Computed values

BiScO4 (Cmmm) was studied in DFT (r2SCAN), where its field gradient Vzz (Bi) equals 26.2 ×10²¹ V/m², its field gradient's asymmetry (Bi) equals 0.76, its quadrupole coupling size (Bi) equals 267 MHz, its highest NQR line (Bi) equals 42.3 MHz, its field gradient Vzz (Sc) equals -2.78 ×10²¹ V/m² and its field gradient's asymmetry (Sc) equals 0.11.
Within r2SCAN with HSE06 band edges, a V_O center in HfSiO₄ (I4₁/amd) (remark: further charges may be stable) is found to have an emission width at 300 K (electron capture at charge +1) of 0.79 eV.